Simulation summary

DFT (PBE) gives Mn$_3$NiSb$_3$As$_5$ [Pm] (remark: not the ground state) a cell volume of 214.2 Å³ and a number of atoms in the cell of 12.
DFT (PBEsol) gives TaTiCo$_4$Al$_2$ [P4/mmm] a cell volume of 98.95 Å³ and a number of formula units Z of 1.
DFT (r2SCAN) predicts that ZnNi$_2$TeO$_6$ [R3] has a cell volume (hexagonal axes) of 315.3 Å³ and a number of atoms in the cell of 30.
r2SCAN+rVV10 gives BaLu$_2$Sn$_2$Se [Pmmn] a cell volume (12 atoms) of 341.6 Å³.
DFT (PBEsol) gives ZrAl$_3$C$_3$ [P6$_3$/mmc] a cell volume of 162.1 Å³, a number of formula units Z of 2 and a volume per atom of 11.58 Å³.
PBEsol+D3 predicts that La$_3$Au$_3$BiSbPH$_3$ [R3] has a cell volume (hexagonal axes) of 692.7 Å³, a number of formula units Z of 3 and a volume per atom of 19.24 Å³.
r2SCAN-L gives Ti$_2$ZrRuN$_4$ [P$\bar{6}$m2] a cell volume of 84.78 Å³ and a number of formula units Z of 1.
sX-LDA predicts that Cd$_3$Se$_2$Te [P3m1] has a cell volume (Z = 1) of 178.7 Å³ and a volume per atom of 29.79 Å³.
hybrid DFT (HSE06) predicts that Hg2W9O27 [P-62m] has a cell volume (38 atoms) of 542.6 Å³.
DFT (PBEsol) predicts that SrPdSn$_3$ [I4mm] has a cell volume of 257.3 Å³, a number of formula units Z of 2 and a volume per atom of 25.73 Å³.
r2SCAN+rVV10 predicts that PbCu2TeSe2 [Cmc21] has a cell volume of 613.9 Å³ and a number of atoms in the cell of 24.
DFT (r2SCAN) predicts that SrIrGa4 [Pmma] has a cell volume of 233.9 Å³ and a number of atoms in the cell of 12.
DFT (LDA) predicts that Ge2BiInS5 [P3m1] has a cell volume of 375.1 Å³ and a number of atoms in the cell of 18.
DFT (r2SCAN) gives TiV$_2$Si$_6$ [C222] a cell volume (18 atoms) of 233.3 Å³.
B3LYP gives C15 LuFe$_2$ [Fd$\bar{3}$m] a cell volume of 401.0 Å³, a number of formula units Z of 8 and a volume per atom of 16.71 Å³.
r2SCAN+rVV10 gives Ca$_2$CdS$_3$ [Immm] a cell volume (12 atoms) of 262.9 Å³ and a volume per atom of 21.91 Å³.
r2SCAN+rVV10 gives TlBiMgBr6 [P-31c] a cell volume of 618.1 Å³ and a number of atoms in the cell of 18.
Tersoff (force field) gives silicon carbide [P3m1] a cell volume of 100.9 Å³ and a number of formula units Z of 5.
DFT (LDA) gives NaTlS$_2$ [R$\bar{3}$m] a cell volume (hexagonal axes) of 253.2 Å³ and a number of formula units Z of 3.
DFT (PBE) gives Mg2CdZnO4 [Pm] a cell volume of 106.7 Å³, a number of formula units Z of 1 and a volume per atom of 13.34 Å³.
hybrid DFT (HSE06) predicts that SrAg4 [I4/mmm] has a cell volume of 230.6 Å³ and a number of atoms in the cell of 10.
hybrid DFT (HSE06) predicts that Y$_2$ScN$_3$ [C2/m] has a cell volume of 323.0 Å³ and a number of formula units Z of 4.
DFT (PBE) predicts that KAgIn$_2$Se$_4$ [I$\bar{4}$] has a cell volume of 512.4 Å³, a number of formula units Z of 2 and a volume per atom of 32.03 Å³.
DFT (r2SCAN) predicts that La2NiI2 [P-6m2] has a cell volume (5 atoms) of 187.8 Å³ and a volume per atom of 37.56 Å³.
DFT (PBEsol) predicts that moganite (SiO2) [C2/c] has a cell volume of 467.0 Å³ and a number of formula units Z of 12.
PET-OMat-S (machine-learned potential) predicts that Li$_2$FeCuO$_4$ [I$\bar{4}$m2] has a cell volume (16 atoms) of 143.1 Å³.
DFT (LDA) predicts that Hf5FeZn4 [P4/mmm] has a cell volume (10 atoms) of 162.7 Å³ and a volume per atom of 16.27 Å³.
EAM (force field) gives Co$_2$Pt$_2$Ni [Imm2] a cell volume of 124.9 Å³ and a number of atoms in the cell of 10.
DFT (PBE) gives ZrVC$_2$ [R$\bar{3}$m] a cell volume (hexagonal axes) of 131.3 Å³, a number of formula units Z of 3 and a volume per atom of 10.94 Å³.
DFT (PBEsol) gives L12 PuPt$_3$ a cell volume (Z = 1) of 67.80 Å³.
DFT (PBE) gives Li$_4$MnF$_7$ [F$\bar{4}$3m] a cell volume (48 atoms) of 588.5 Å³.
DFT (r2SCAN) gives Heusler ScCu$_2$Al a cell volume (16 atoms) of 233.4 Å³ and a volume per atom of 14.59 Å³.